First-principles data

At the r²SCAN+rVV10 level, USb (Pm-3m) shows a site moments (U) of 2.69 μB and a site moments (Sb) of -0.23 μB. In experiments on USb (NaCl type, Fm-3m), the ordered moment is 2.8 μB (for U).
According to DFT-r2SCAN, Rb3PuF6 (P21/c) has a site moments (Pu) of 4.37 μB.
According to DFT-r2SCAN, Y2ScCu (P4mm) has a site moments (Sc) of 0.27 μB.
At the r²SCAN+rVV10 level, LaCePt2Sb2 (#156) shows a site moments (Ce) of 0.99 μB.
At the r²SCAN+rVV10 level, PtVSe4 (Cm) shows a site moments (V) of 1.21 μB.
At the DFT-r2SCAN level, CuMg7O8 (#123) shows a site moments (Cu) of 0.65 μB.
According to DFT-r2SCAN, MnPd8Al2 (#71) has a site moments (Mn) of 4.14 μB.
According to r²SCAN+U, Sr3Mn2GaO9 (#164) has a site moments (Mn) of 2.49 μB.
According to DFT-r2SCAN, Ba3MgPt2O9 (#164) has a site moments (Pt) of 0.31 μB.
At the r²SCAN+rVV10 level, KPu2Br6 (P-31m) shows a site moments (Pu) of 5.18 μB.
At the DFT-r2SCAN level, CoPdPt (#12) shows a site moments (Co) of 2.24 μB, a site moments (Pd) of 0.30 μB and a site moments (Pt) of 0.41 μB.
At the DFT-r2SCAN level, Fe2Ni2Pd3 (#12) shows a site moments (Fe) of 3.32 μB and a site moments (Ni) of 0.85 μB.
According to r²SCAN+U, Co3OF5 (Amm2) has a site moments (O) of 0.34 μB.
At the DFT-r2SCAN level, Na4Pd3RhO8 (#12) shows a site moments (Rh) of 0.47 μB.
At the DFT-r2SCAN level, AmPdH3 (#221) shows a site moments (Am) of 6.30 μB.
According to r²SCAN+rVV10, K2Y2PaSe6 (C2/m) has a site moments (Pa) of 0.96 μB.